r2SCAN+rVV10 run on La2WO6 (Pmn2_1, No. 31), -0.75% biaxial strain in the (001) plane finished: hole effective mass m_h* harmonically averaged over directions = 2.604 m_e
DFT-r2SCAN run on LuAgS2 (I41md), at 3 GPa finished: hole effective mass m_h* harmonically averaged over directions = 0.503 m_e
DFT (LDA) run on NaLiIn2Se4 (I-4, No. 82) finished: hole effective mass m_h* harmonically averaged over directions = 0.463 m_e
PBEsol+D3 run on In2GaAlN4 (Imm2, No. 44), +2% biaxial strain in the (001) plane, other dimensions held finished: hole effective mass m_h* harmonically averaged over directions = 0.711 m_e
DFT-PBEsol run on silver hydrogen difluoride (P6_3/mmc, No. 194), +0.8% biaxial strain in the (0001) plane (remark: doubtful) finished: hole effective mass m_h* harmonically averaged over directions = 5.006 m_e
DFT-PBEsol run on MgCdZnHgSe4 (Pm), 2 + 2 superlattice (remark: doubtful) finished: hole effective mass m_h* harmonically averaged over directions = 0.186 m_e
DFT-r2SCAN run on Pb2SnTiO6 (Fm-3m, No. 225), +2.25% biaxial strain in the (001) plane, other dimensions held (remark: doubtful) finished: hole effective mass m_h* harmonically averaged over directions = 0.558 m_e
DFT-PBEsol run on ordered AlP0.5As0.5 (Pmn2_1, No. 31), +1.2% uniaxial strain along [010] finished: hole effective mass m_h* harmonically averaged over directions = 0.363 m_e, total energy per atom referenced to zero strain = 1.074 meV/atom, uniaxial stress σ (positive in tension) = 1.362 GPa
BEEF-vdW run on Rb2ZnGeSe4 (I-42m) (remark: doubtful) finished: hole effective mass m_h* harmonically averaged over directions = 0.738 m_e
DFT-PBEsol run on Ag6SbPSe6 (R3) finished: hole effective mass m_h* harmonically averaged over directions = 0.618 m_e
DFT (LDA) run on Cs2PdH6 (Fm-3m, No. 225) (remark: doubtful) finished: hole effective mass m_h* harmonically averaged over directions = 1.519 m_e
rev-vdW-DF2 run on PdGeS2Se (C2/m, No. 12), +1.5% biaxial strain in the (010) plane finished: hole effective mass m_h* harmonically averaged over directions = 1.239 m_e, total energy per atom referenced to zero strain = 0.965 meV/atom, ⟨σ_∥⟩ (tension positive) = 0.541 GPa
DFT-HSE06 run on BaPb2S3 (Immm, No. 71) (remark: doubtful) finished: hole effective mass m_h* harmonically averaged over directions = 0.296 m_e
DFT-r2SCAN run on CdSc2O4 (Fd-3m, No. 227), at 4 GPa (remark: doubtful) finished: hole effective mass m_h* harmonically averaged over directions = 0.938 m_e
DFT-PBEsol run on SrLi2Se2 (C2/c) finished: hole effective mass m_h* harmonically averaged over directions = 0.529 m_e
vdW-DF3-opt1 run on Au2SnS3 (Cc, No. 9) (remark: doubtful: the gap is so narrow that the bands may be inverted) finished: hole effective mass m_h* harmonically averaged over directions = 1.363 m_e